| crystal | space group | case | functional | result |
|---|---|---|---|---|
| Co8ZnInAl6 | Fmmm | - | optPBE-vdW | density of states N(E) averaged over approximately E$_{F}$ ± 0.4 eV 0.460 states/eV per atom |
| monoclinic NpAgBr$_{6}$ | C2/m | - | r2SCAN+rVV10 shifted to the HSE06 gap | calculated absorption onset energy minus bandgap 0.37 eV; photon energy at which the direct absorption coefficient reaches 10 μm⁻¹ 1.29 eV; α$_{dir}$(589 nm) 1.8 per μm; ideal solar cell efficiency for a 0.5 μm thick absorber with direct absorption only 20.4 % |
| X2-Sc$_{2}$SiO$_{5}$ | - | (001) in-plane biaxial strain of +1.5%, no out-of-plane cell relaxation | GW (G0W0 from r2SCAN) | calculated minimum direct energy gap 7.081 eV |
| RbScSiO4 | P21/m | - | DFT-r2SCAN | NN Si–O separation 1.62 Å; NN Sc–O separation 2.06 Å; NN Rb–O separation 2.68 Å |